## Pb3Sn3S4Se2 (P3m1, trigonal), ε_[0001] = -1%, uniaxial
r2SCAN results
remark: doubtful: the cell may not be fully relaxed
a-axis lattice constant: 4.208 angstrom

## ScSbSeTe2 (C2/m)
HSE06+D3 results
a-axis lattice constant: 20.32 angstrom
b: 4.037 angstrom
unit-cell edge length c: 7.364 angstrom
density: 5.530 g cm⁻³
mean nearest-neighbor separation: 2.758 angstrom
cell angle beta (conventional cell): 95.35 deg

## InBi (P-6m2, hexagonal), ε_[0001] = -2%, uniaxial
r2SCAN results
a-axis lattice constant: 3.422 angstrom
density: 9.106 g cm⁻³
mean nearest-neighbor separation: 3.422 angstrom
minimum first-shell coordination distance d_min of In: 3.422 angstrom
maximum first-shell In–neighbour separation r_max: 3.519 angstrom
mean transverse normal strain: 0.764 %

## MgCu2SnTe4 (I-42m, tetragonal), Ga incorporated on the Sn sublattice (GaSn), 1 in every 4 substituted
r2SCAN results
a-axis lattice constant: 6.186 angstrom
unit-cell edge length c: 12.35 angstrom
avg. dopant–NN distance (4 neighbors): 2.648 angstrom
relative variation of the volume per atom: -1.512 %